Simulation summary

crystal  theory  remark  vibrational entropy at 300 K [k_B per atom]  zero-point vibrational energy [meV per atom]
amorphous Sn70Si16Zn14 oxide  r²SCAN+rVV10  a learned potential made the glass  2.30  73.7
amorphous GeAsSe (atomic ratio Ge:As:Se = 16:17:67)  r²SCAN+rVV10  a learned potential made the glass  4.93  27.4
amorphous Hf22.2Ba16.7O61.1  r²SCAN+rVV10  a learned potential made the glass  3.05  56.7
amorphous SiB7.5N4 (2.116 g/cm3)  r²SCAN+rVV10  a learned potential made the glass  1.078  127
amorphous Hf17.7Al6.4Nb5.7Zr3.7O66.6  r²SCAN+rVV10  a learned potential made the glass  2.24  72.5
amorphous La62Hf38 oxynitride with 35% N  r²SCAN+rVV10  a learned potential made the glass  2.99  55.2
amorphous GeSeS (atomic ratio Ge:Se:S = 32:63:5)  r²SCAN+rVV10  a learned potential made the glass  4.67  29.9
melt-quenched amorphous 83HfO2–17WO3 (mol%)  r²SCAN+rVV10  a learned potential made the glass  2.49  69.0
amorphous Si21.4B7.3Zr5.9O65.5  r²SCAN+rVV10  a learned potential made the glass  1.79  103
amorphous Si10Te90 oxide  r²SCAN+rVV10  a learned potential made the glass  2.80  65.0
amorphous Zr20.9Y12.4Ti2.1O64.6  r²SCAN+rVV10  a learned potential made the glass  2.35  65.7
amorphous Sb21S61Te18  r²SCAN+rVV10  a learned potential made the glass  4.62  31.7